Simulation summary

## Al2MoO6 (P4_2/mnm), (101) facet, terminated by O over Al, O, O and Mo
r2SCAN meta-GGA results
E_surf: 1.12 J/m2